Calculated properties

Crystal  Symmetry  System  Theory  Remark  Result
Co4SnSb12  Im-3  (110) surface, ending in half a plane of Co2Sb2 over 2 Sb  r2SCAN  -  workfunction 4.37 eV
FeCoGa  #107  -  r2SCAN  -  second-order elastic constant C11 204 GPa; second-order elastic constant C12 127 GPa; second-order elastic constant C13 137 GPa; second-order elastic constant C33 214 GPa; second-order elastic constant C44 105 GPa; second-order elastic constant C66 124 GPa
Rb2AgPa2Se6  #12  -  HSE06  -  calculated band gap Eg 1.07 eV
Sc4ZnGeC2  #187  -  r2SCAN  -  ωp 3.84 eV; root-mean-square Fermi velocity 6.17 ×10⁵ m/s; resistivity–mean free path product (ρλ) 22.9 ×10⁻¹⁶ Ω m²; minimum plasma frequency 0.70 eV; maximum plasma energy ħω_p 4.68 eV; product of bulk resistivity and mean free path (ρ0λ) along the optimal axis 15.7 ×10⁻¹⁶ Ω m²
molybdenite (MoS2)  #194  Zr_Mo center  HSE06  -  acceptor ionization energy (0/-1) 0.26 eV; Ec − ε(0/-1) 1.20 eV; ε(-1/-2) − Ev 0.79 eV; Ec − ε(-1/-2) 0.67 eV
Sr2CaBiN  #123  at 300 K  r2SCAN+rVV10  -  lattice thermal conductivity κL 3.4 W/m·K; isotope-pure lattice thermal conductivity (LTC) 3.4 W/m·K; κL at 100 nm grain size 2.8 W/m·K; thermal diffusivity due to phonons 2.3 mm²/s; volumetric heat capacity at constant volume 1.47 MJ/(m³ K); heat-capacity-weighted relative anharmonic linewidth (% of phonon frequency) 2.4
Ga4NP2As  #156  neutral v_As center, 32-atom cell, from the pure elements  PBEsol  -  formation energy 2.26 eV
Mg3Zn3S4Te2  P3m1  -  HSE06  -  mean atomic volume 24.4 A^3/atom
GaPO2S2  P1  -  r2SCAN  -  mean Ga Bader volume 10.9 Å^3; mean P Bader volume 6.1 Å^3; mean O Bader volume 17.8 Å^3; mean S Bader volume 30.2 Å^3
CuPt-ordered InGaSb2  -  -  r2SCAN+rVV10  -  Re εr at 633 nm wavelength 13; imaginary part of the dielectric function at 633 nm 14
Li4MoO5  #2  -  r2SCAN  -  compression modulus 87 GPa
NbCoNiAl  F-43m  +1% uniaxial strain along [111]  HSE06  -  average DOS within approximately ±0.2 eV of the Fermi level 0.398 states/eV per atom; spin polarisation near the Fermi level -4.68 %; maximum atom-resolved spin moment 1.812 μ_B
BaY2ZnO5  Pnma  -  RPBE  -  optical permittivity ε_opt 4.49
KBiGeTe3  #156  -  r2SCAN shifted to the HSE06 gap with spin–orbit coupling  -  calculated absorption threshold measured from the band-gap energy 0.33 eV; direct optical absorption onset E_onset at 10 μm⁻¹ 1.15 eV; direct contribution to the absorption coefficient at 589 nm 54 per μm; maximum theoretical PV efficiency for a 0.5-micrometer-thick absorber (direct absorption only) 14.8 %
Mg2Mn3AlS8  #12  -  r2SCAN  -  DOS(EF) 0.20 per eV per atom
Pb2SeTe  #129  +2.4% biaxial strain in the (001) plane  HSE06  -  mean atomic volume 33.5 A^3/atom
Ca2Pt2P  #15  -  r2SCAN  -  DOS(EF) 0.40 per eV per atom
K3NO4  #62  -  r2SCAN  -  ∂Eg/∂p 161 meV/GPa; calculated band gap volume deformation potential -6.64 eV; calculated volume deformation potential of the minimum direct band gap -6.64 eV; inverse volume compressibility 41.3 GPa
CsOsRhP2  #119  -  r2SCAN  -  bare intraband plasma frequency ħω_p 2.62 eV; lowest principal unscreened plasma frequency 0.76 eV; lowest volume plasmon energy Ep 0.80 eV; width Δ(ħω) of the transparency band above the plasmon 0.00 eV; solar absorptivity of the opaque material 63 %; visible light transmittance of a 10 nm film 33 %
NaLi3U2Se6  C2/m  -  r2SCAN  -  uranium 6d density of states at the Fermi energy per eV per uranium atom 0.12; uranium 5f density of states at the Fermi energy per eV per uranium atom 1.71; selenium 4p density of states at the Fermi energy per eV per selenium atom 0.049
LiAl(NH2)4  P21/c  N vacancy, site 4e at 0.21 0.54 0.23  DD-RSH-CAM  further charges may be stable  ε(+1/0) − Ev 5.12 eV; donor ionization energy (+1/0) 2.32 eV
Y3RhAu2Zn3  #189  -  r2SCAN  -  reflection dip wavelength λ_dip 550 nm; minimum reflectance of the dip 46 %
BaHg(1 1 1) surface  #221  terminated by a half-occupied layer of Hg, with Ba beneath  r2SCAN  -  workfunction 2.50 eV
AgCuMgSiTe4  #82  on the lattice of AgCuCdSiTe4  PBEsol  -  calculated band gap Eg 0.59 eV
K2CdHBr5  Cmc21  -  r2SCAN+rVV10  -  formation energy relative to the convex hull 35 meV atom⁻¹; cohesive energy (E_coh) 2.71 eV atom⁻¹; density 3.89 g/cc
MgAg3Au2  Cmmm  -  r2SCAN  -  silver 4d density of states at the Fermi energy per eV per silver atom 0.042; gold 5d density of states at the Fermi energy per eV per gold atom 0.059
NbW3S8  #25  -  r2SCAN+rVV10  -  total DOS at the Fermi energy calculated with SOC 0.22 per eV per atom; E_coh with spin-orbit coupling 5.57 eV atom⁻¹
V2Te2O9  #14  Cl_O center, site 4e at 0.19 0.64 0.95  r2SCAN with HSE06 band edges  -  ε(+1/0) − Ev 2.14 eV; donor ionization energy (+1/0) 1.09 eV
VFeGe  #12  -  r2SCAN  -  electric field gradient Vzz at Fe 3.44 ×10²¹ V/m²; EFG asymmetry (Fe) 0.64; electric field gradient Vzz at Ge 6.33 ×10²¹ V/m²; EFG asymmetry (Ge) 0.26; absolute value of the nuclear quadrupole coupling constant of germanium 30.0 MHz; highest ν_NQR(Ge) 4.97 MHz
TaPd6Al  #123  +1% uniaxial strain along [001]  HSE06  -  calculated band gap Eg 0.00 eV
AuCr2Se4  #227  at 600 K  r2SCAN  -  third-order force as a percentage of the second-order force for classical thermal displacements 29; 4ph percentage of the scattering rate of heat-carrying modes 19; coherence contribution to lattice thermal conductivity in percent 13
ZrRhPd  #65  -  r2SCAN  -  electric field gradient Vzz at Zr -2.29 ×10²¹ V/m²; EFG asymmetry (Zr) 0.94; absolute value of the nuclear quadrupole coupling constant of zirconium 9.74 MHz; highest ν_NQR(Zr) 2.60 MHz; electric field gradient Vzz at Rh -7.68 ×10²¹ V/m²; EFG asymmetry (Rh) 0.47